Calculated properties

r2SCAN+rVV10 run on AgC2N3 (P3_121) finished: Cv(50 K) = 34.8 J/(mol K), Cv(100 K) = 60.0 J/(mol K), Cv(200 K) = 85.8 J/(mol K), Cv(298 K) = 100.8 J/(mol K), Cv(600 K) = 121.8 J/(mol K), Cv(1000 K) = 134.4 J/(mol K)